DFT results

At the r2SCAN meta-GGA level, Li3Tb2DyS6 (space group C2/m) shows an average QTAIM atomic volume of Li of 4.0 Å³, an average QTAIM atomic volume of Tb of 15.7 Å³, an average QTAIM atomic volume of Dy of 15.3 Å³ and an average QTAIM atomic volume of S of 31.3 Å³.

At the r2SCAN meta-GGA level, shannonite (dilead oxycarbonate) shows an average QTAIM atomic volume of Pb of 25.9 Å³, an average QTAIM atomic volume of C of 3.3 Å³ and an average QTAIM atomic volume of O of 14.4 Å³.

According to r2SCAN meta-GGA, GaS<sub>2</sub>Sc<sub>6</sub>Se<sub>3</sub> (space group C2/m) has an average QTAIM atomic volume of Sc of 11.4 Å³, an average QTAIM atomic volume of Ga of 28.9 Å³, an average QTAIM atomic volume of Se of 29.1 Å³ and an average QTAIM atomic volume of S of 25.6 Å³.

At the r2SCAN+U level, Cu<sub>3</sub>O<sub>8</sub>Pb<sub>2</sub>SmSr<sub>2</sub> (space group P4/mmm) shows an average QTAIM atomic volume of Sr of 16.5 Å³, an average QTAIM atomic volume of Pb of 22.4 Å³, an average QTAIM atomic volume of Sm of 14.2 Å³, an average QTAIM atomic volume of Cu of 11.5 Å³ and an average QTAIM atomic volume of O of 13.2 Å³.

According to r2SCAN+U, Ce<sub>2</sub>O<sub>10</sub>U<sub>3</sub> (space group P-1) has an average QTAIM atomic volume of Ce of 15.7 Å³, an average QTAIM atomic volume of U of 15.7 Å³ and an average QTAIM atomic volume of O of 12.6 Å³.

At the r2SCAN meta-GGA level, Ni15PtZn4 (space group P4/mmm) shows an average QTAIM atomic volume of Ni of 11.0 Å³, an average QTAIM atomic volume of Pt of 16.2 Å³ and an average QTAIM atomic volume of Zn of 10.5 Å³.

At the r2SCAN+rVV10 level, Na3Ce2VSe6 (space group C2/m) shows an average QTAIM atomic volume of Na of 9.5 Å³, an average QTAIM atomic volume of Ce of 20.0 Å³, an average QTAIM atomic volume of V of 12.7 Å³ and an average QTAIM atomic volume of Se of 36.1 Å³.

According to r2SCAN meta-GGA, In<sub>2</sub>IrY<sub>8</sub> (space group C2/m) has an average QTAIM atomic volume of Y of 22.5 Å³, an average QTAIM atomic volume of Ir of 43.9 Å³ and an average QTAIM atomic volume of In of 44.5 Å³.

According to r2SCAN meta-GGA, AuGa<sub>3</sub>Ge<sub>2</sub>In<sub>3</sub> (space group P-62m) has an average QTAIM atomic volume of Au of 24.0 Å³, an average QTAIM atomic volume of In of 21.8 Å³, an average QTAIM atomic volume of Ga of 17.5 Å³ and an average QTAIM atomic volume of Ge of 22.6 Å³.

At the r2SCAN+rVV10 level, GeLiTe<sub>2</sub> (space group P-1) shows an average QTAIM atomic volume of Li of 4.3 Å³, an average QTAIM atomic volume of Ge of 19.5 Å³ and an average QTAIM atomic volume of Te of 44.7 Å³.

At the r2SCAN+rVV10 level, C12H10Br4 (space group P-1) shows an average QTAIM atomic volume of C of 9.2 Å³, an average QTAIM atomic volume of H of 6.6 Å³ and an average QTAIM atomic volume of Br of 34.6 Å³.

According to r2SCAN+U, F<sub>4</sub>Na<sub>2</sub>Ni (space group Pbca) has an average QTAIM atomic volume of Na of 8.3 Å³, an average QTAIM atomic volume of Ni of 8.7 Å³ and an average QTAIM atomic volume of F of 15.1 Å³.